monoclinic ZnInGeAs<sub>3</sub> [No. 8]; QSGW with the vertex; bandgap E<sub>g</sub> (QSGW + vertex) 0.40 eV; smallest direct gap in vertex-corrected quasiparticle self-consistent GW 0.40 eV